Computed values

Crystal  Symmetry  Method  Result
Rb2NiBr6  Fm-3m  r2SCAN+rVV10  cell volume 1053 Å³; number of atoms in the cell 36; volume per atom 29.24 Å³
ZnCd3Se4  I-42m  PBE+D3(BJ)  cell volume 375.0 Å³; number of atoms in the cell 16
RbK3Ga4H4  Pm  DFT (PBEsol)  cell volume 261.3 Å³; number of atoms in the cell 12
Sr4Pd2Ag3  C2/m  r2SCAN meta-GGA  cell volume 511.4 Å³; number of atoms in the cell 18
cobaltosic oxide  C2/m  r2SCAN+U+rVV10  cell volume (Z = 2) 156.7 Å³
Fr3CsBrCl3  Amm2  r2SCAN meta-GGA  cell volume (16 atoms) 743.6 Å³
Ga4Se3S2  C2/m  DFT (PBEsol)  cell volume (Z = 2) 357.6 Å³
Hg2Zn3SSe4  R3m  r2SCAN meta-GGA  cell volume (hexagonal axes) 738.6 Å³; number of atoms in the cell 30
Ba4Cu3Ge20  Pm-3n  r2SCAN meta-GGA  cell volume 1220 Å³; number of formula units Z 2; volume per atom 22.60 Å³
ZnFe2TcO6  R3  r2SCAN meta-GGA  cell volume (hexagonal axes, Z = 3) 311.7 Å³
B3AlNP3  Amm2  DFT (PBEsol)  cell volume (16 atoms) 186.9 Å³
Ru2PtAgAl  I4mm  MACE-MPA-0 (machine-learned potential)  cell volume (10 atoms) 148.2 Å³; volume per atom 14.82 Å³
Ga2Al3NP4  R3m  DFT (PBEsol)  cell volume (hexagonal axes, 30 atoms) 545.5 Å³
Cd2HgS2Se  P3m1  Stillinger-Weber (force field)  cell volume 155.1 Å³; number of formula units Z 1; volume per atom 25.85 Å³
Ra2PuN3  Cmcm  r2SCAN meta-GGA  cell volume (24 atoms) 537.8 Å³
CsCl-type AgLi  -  PBEsol+D3(BJ)  cell volume 27.79 Å³; number of formula units Z 1